Task: estimate the HSE12s result for the (010) surface of GeSiCSn in Pmm2 (9.4 Å film) (remark: doubtful: it includes the strain energy of another functional's geometry).
Answer: surface energy γ 1.31 J/m²

Task: estimate the r²SCAN result for PdMg2Sr2 in #15.
Answer: spectral reflectance R(λ) at 450 nm 52 %, spectral reflectance R(λ) at 550 nm 64 %, spectral reflectance R(λ) at 633 nm 70 % and spectral reflectance R(λ) at 650 nm 70 %

Task: estimate the r²SCAN result for a random alloy of Y0.25Bi0.75F3 in Pnma.
Answer: average volume per atom 13.0 Å3/atom

Task: estimate the r²SCAN result for SnIrY in #62.
Answer: spectral reflectance R(λ) at 450 nm 46 %, spectral reflectance R(λ) at 550 nm 43 %, spectral reflectance R(λ) at 633 nm 42 % and spectral reflectance R(λ) at 650 nm 43 %

Task: estimate the r2SCAN+rVV10 result for C18H26CuN4O4 in #2.
Answer: bulk modulus 14 GPa

Q: What does r2SCAN with HSE06 band edges give for germanium replacing zirconium in baddeleyite (zirconium oxide) (under the most favorable growth conditions for the defect) (remark: further charges may be stable)?
A: The formation energy in the +2 charge state with the Fermi level at the valence band maximum is -0.20 eV, the formation energy in the 0 charge state with the Fermi level at the valence band maximum is 1.45 eV, the formation energy in the -1 charge state with the Fermi level at the valence band maximum is 5.42 eV and the formation energy in the -2 charge state with the Fermi level at the valence band maximum is 8.92 eV.

Q: What does HSE06+D3(BJ) give for Nb2HfTe6 in #162?
A: The lowest zone-center optical phonon frequency (negative if imaginary) is 83.22 cm⁻¹.

Task: estimate the BEEF-vdW result for GaZnAu2Pb in #156.
Answer: E_form -0.09 eV/atom

Q: What does r2SCAN+rVV10 give for PdTa2Se4S2 in #12?
A: The closest Pd–S contact distance is 2.34 Å, the closest Pd–Se contact distance is 2.46 Å, the closest Ta–S contact distance is 2.49 Å and the closest Ta–Se contact distance is 2.60 Å.

Q: What does r2SCAN+rVV10 give for UOBr in R-3m?
A: The 6d orbital population per U atom (occupied states) is 1.5, the occupied U 6d band centre relative to EF is -5.13 eV, the 5f orbital population per U atom (occupied states) is 3.0, the occupied U 5f band centre relative to EF is -0.61 eV, the 2p orbital population per O atom (occupied states) is 4.6 and the occupied O 2p band centre relative to EF is -5.91 eV.

Task: estimate the a dielectric-dependent hybrid with spin–orbit coupling result for K0.5Na0.5TaO3/LaScO3, strained to K0.5Na0.5TaO3 (001).
Answer: hole barrier from K0.5Na0.5TaO3 into LaScO3 -0.216 eV, computed band gap of K0.5Na0.5TaO3 3.946 eV and computed band gap of LaScO3 6.212 eV

Q: What does r2SCAN+rVV10 give for C11H9ClN2 in #2?
A: The 24 component of the elastic stiffness tensor in Voigt notation is -1.0 GPa, the 25 component of the elastic stiffness tensor in Voigt notation is 0.9 GPa, the 26 component of the elastic stiffness tensor in Voigt notation is -3.1 GPa, the 34 component of the elastic stiffness tensor in Voigt notation is -4.0 GPa, the 35 component of the elastic stiffness tensor in Voigt notation is 0.2 GPa and the 36 component of the elastic stiffness tensor in Voigt notation is 0.2 GPa.

Q: What does r2SCAN+rVV10 give for PuScCl5 in #15?
A: The on-site magnetic moment m_Sc is 0.20 μ_B and the on-site magnetic moment m_Pu is 5.26 μ_B.

Q: What does r²SCAN give for neptunium(IV) selenite in #14?
A: The closest Se–O contact distance is 1.68 Å and the closest Np–O contact distance is 2.24 Å.

Task: estimate the r²SCAN result for TlBa2PCl2 in #187 (biaxial ε∥ = +1.5%, (0001) plane).
Answer: lattice strain perpendicular to the (0001) planes -0.971 %

Q: What does r²SCAN give for ZnCdMg14O16(100) surface in #47 (outermost layer Mg8O8, subsurface Mg6CdZnO8, from the bulk band edges)?
A: The surface IP is 4.04 eV.

Task: estimate the HSE06+D3 result for Mg3Cd in P63/mmc.
Answer: E_form -0.08 eV/atom
Experimentally, it has a formation enthalpy of -22 kJ/mol for Mg3Cd (D019).

Task: estimate the r2SCAN+rVV10 result for Bi2ZnBa in #139.
Answer: average volume per atom 31.6 Å3/atom

Task: estimate the HSE result for ReLi2Cl6 in #148.
Answer: computed smallest direct band-gap energy Eg,dir 3.05 eV

Task: estimate the GGA-PBEsol result for Mo2SrBaO8 in #119.
Answer: average high-frequency dielectric constant 3.214, polarization-averaged long-wavelength refractive index 1.793 and signed birefringence (nε − nω) 0.118

Q: What does HSE give for the (110) surface of CaScAu4 in P4/mmm (10.1 Å film) (remark: doubtful: it includes the strain energy of another functional's geometry)?
A: The surface energy γ is 0.79 J/m².

Task: estimate the GGA-PBEsol result for Rb2MgH4 in I4/mmm (on the lattice of Cs2MgH4) (remark: without LO-TO splitting).
Answer: highest optical phonon frequency at Γ 951 cm⁻¹

Task: estimate the r2SCAN+rVV10 result for C14H17NO2S3 in P-1.
Answer: E_hull 175 meV per atom, E_coh 4.66 eV/atom and mass density 1.52 g/cm^3

Q: What does r²SCAN give for Hf3O4 in #4?
A: The mass density is 10.84 g/cm^3, the energy above the convex hull of competing phases is 59 meV per atom, the E_coh is 7.56 eV/atom and the total DOS at the Fermi energy is 0.09 per eV per atom.